Calculated properties

compound; symmetry; system; method; remark; result
half-Heusler AsIrTi; -; under biaxial strain of +1% in the (001) plane, other dimensions fixed; vdW-DF-C09; -; calculated band gap 0.8 eV
AsNb₅Te₂; Cm; two dopants in close proximity; DFT-PBEsol; -; "density of states within about 0.4 eV of the Fermi level 0.725 states/eV per atom; interaction energy of the pair (negative for attraction) 0.055 eV"
MnIn(BO3)2; P-1; -; r2SCAN+U; -; "nearest neighbours (B–O) 1.36 Å; nearest neighbours (Mn–O) 1.95 Å; nearest neighbours (In–O) 2.12 Å"
As₅La₆S; C2/m; -; r2SCAN+rVV10; -; "width of hyperbolic range 0.00 eV; mean interband ε2 from 800 to 2500 nm 0.81"
Rb2TlVCl6; P21/m; -; r2SCAN+U+rVV10; -; largest spin moment within a sphere 1.75 μB
BaO₅Si₂; Pnma; Oᵢ defect; r2SCAN with HSE06 band edges; -; "transition level below conduction band (+2/+1) 6.41 eV; transition level above valence band (+1/0) 1.28 eV; transition level below conduction band (+1/0) 5.32 eV; transition level above valence band (0/-1) 3.06 eV; transition level below conduction band (0/-1) 3.55 eV"
ordered ZnTe₀.₅Se₀.₅; P4̄m2; Se_Te defect, under the most favorable growth conditions for the defect; r2SCAN+rVV10 with HSE06 band edges; -; formation energy with Fermi level at valence band top (charge 0) -0.07 eV
SnTe; P6₃/mmc; -; r2SCAN+rVV10; -; "field gradient Vzz (Sn) -0.79 ×10²¹ V/m²; field gradient's asymmetry (Sn) 0.00; field gradient Vzz (Te) 9.25 ×10²¹ V/m²; field gradient's asymmetry (Te) 0.00"
Ga₂IrLa₅; Pbam; Mössbauer signal from 193Ir nuclei; DFT-r2SCAN; -; isomer shift against Ir metal (Ir) 3.21 mm/s
Li₅Mn₂O₆P₃; P2; (010)-oriented surface; DFT-r2SCAN; -; surface energy 0.3 J/m2
InPdTm; P6̄2m; -; DFT-r2SCAN; -; energy of formation -0.9 eV/atom
Ta2NbAsB2; Amm2; -; DFT-HSE06; "doubtful: this method may have relaxed the cell to another structure than the given one; without LO-TO splitting"; top optical phonon 593 cm-1
Al₉Ga₄Sc₁₁; Cmmm; -; DFT-r2SCAN; -; "states at the Fermi level per eV per atom of its element (Sc 3d) 0.58; states at the Fermi level per eV per atom of its element (Ga 4s) 0.008; states at the Fermi level per eV per atom of its element (Ga 4p) 0.15; states at the Fermi level per eV per atom of its element (Al 3p) 0.11"
CrKO₄Tl; Cmcm; -; DFT-r2SCAN; -; "field gradient Vzz (K) -1.60 ×10²¹ V/m²; field gradient's asymmetry (K) 0.77; quadrupole coupling size (K) 2.34 MHz; highest NQR line (K) 1.28 MHz; field gradient Vzz (Tl) -3.49 ×10²¹ V/m²; field gradient's asymmetry (Tl) 0.03"
YPdAuSi2; I-4m2; -; PBEsol + SOC; -; phonon energy below which half of the resistivity at 77 K lies 12 meV
La2ScSbO7; Imma; -; DFT-r2SCAN; -; "electrons per atom (filled shells, Sb 5s) 0.7; band centre from the valence band top (filled shells, Sb 5s) -7.88 eV; electrons per atom (filled shells, Sb 5p) 1.1; band centre from the valence band top (filled shells, Sb 5p) -4.53 eV; electrons per atom (filled shells, O 2p) 4.9; band centre from the valence band top (filled shells, O 2p) -2.08 eV"